Calculated properties

We ran PET-MAD-S 1.6 (machine-learned potential) on 4H-silicon and found that its unit cell volume is 161.5 Å³ and its number of atoms in the cell is 8.
We ran DFT-r2SCAN on tetragonal ZrRhIrSn in I-4m2 and found that its volume of the conventional unit cell (Z = 2) is 136.2 Å³.
When hexagonal ZnS (zinc sulfide) in P6222 is calculated with Stillinger-Weber (force field) (remark: doubtful: it relaxed to a cell whose proportions differ from the given one's by over 8%), the cell volume V is 111.0 Å³ and the number of formula units Z is 3.
We ran r2SCANh on LiInSnGeN4 in Pc and found that its unit cell volume (Z = 2) is 207.8 Å³.